Measured properties

Experiments find that Zn59Mg29Y12 (icosahedral quasicrystal) has a Sommerfeld coefficient of 0.7 ×10⁻⁴ k_B/K per atom. Experiments find that Zn52Mg32Ga16 (icosahedral quasicrystal) has a Sommerfeld coefficient of 0.22 ×10⁻⁴ k_B/K per atom. Experiment gives Al70.5Pd21Re6.5Mn2 (icosahedral quasicrystal) a Sommerfeld coefficient of 0.46 ×10⁻⁴ k_B/K per atom. Experiment gives Cd85.7Yb14.3 (1/1 approximant) a Sommerfeld coefficient of 9.1 ×10⁻⁴ k_B/K per atom. Experiments find that Ni74.75Al25.25 (Pm-3m, Cu3Au type, zero field, fit with spin-fluctuation term) has a Sommerfeld coefficient of 10.01 ×10⁻⁴ k_B/K per atom. Experiment gives Al70Cu15Ru15 (icosahedral quasicrystal) a Sommerfeld coefficient of 0.2 ×10⁻⁴ k_B/K per atom. Experiments find that Zn85Sc15 (1/1 approximant) has a Sommerfeld coefficient of 0.85 ×10⁻⁴ k_B/K per atom. Experiments find that Ni75.6Al24.4 (Pm-3m, Cu3Au type, zero field, fit with T^2 ln T spin-fluctuation term) has a Sommerfeld coefficient of 10.76 ×10⁻⁴ k_B/K per atom. Experiment gives Ni75.6Al24.4 (Pm-3m, Cu3Au type, zero field, fit with spin-fluctuation term) a Sommerfeld coefficient of 10.76 ×10⁻⁴ k_B/K per atom. Experiment gives Al68Cu17Ru15 (icosahedral quasicrystal) a Sommerfeld coefficient of 0.28 ×10⁻⁴ k_B/K per atom. Experiment gives Mg44.1Zn41.0Al14.9 (1/1 approximant) a Sommerfeld coefficient of 0.97 ×10⁻⁴ k_B/K per atom. Experiments find that Zr75Rh25 (amorphous) has a Sommerfeld coefficient of 6.5 ×10⁻⁴ k_B/K per atom. Experiments find that Ni78P14B8 (amorphous) has a Sommerfeld coefficient of 2.3 ×10⁻⁴ k_B/K per atom. Experiment gives Zr70Pd30 (amorphous, metallic glass) a Sommerfeld coefficient of 5.7 ×10⁻⁴ k_B/K per atom. Experiment gives Co90Zr10 (amorphous, approximate) a Sommerfeld coefficient of 6 ×10⁻⁴ k_B/K per atom. Experiments find that Zn46Mg37Ga17 (icosahedral quasicrystal (Bergman-type)) has a Sommerfeld coefficient of 0.58 ×10⁻⁴ k_B/K per atom. Experiment gives Ni50Mn37In2.6Sn10.4 (martensite) a Sommerfeld coefficient of 5.4 ×10⁻⁴ k_B/K per atom. Experiment gives Zr40Cu60 (amorphous) a Sommerfeld coefficient of 3.4 ×10⁻⁴ k_B/K per atom. Experiment gives Al72.6Re17.4Si10 (1/1 approximant) a Sommerfeld coefficient of 0.31 ×10⁻⁴ k_B/K per atom. Experiments find that Au51Al34Yb15 (icosahedral quasicrystal) has a Sommerfeld coefficient of 7.8 ×10⁻⁴ k_B/K per atom. Experiment gives Al61.4Cu25.4Fe13.2 (icosahedral quasicrystal, Mackay-type) a Sommerfeld coefficient of 0.343 ×10⁻⁴ k_B/K per atom.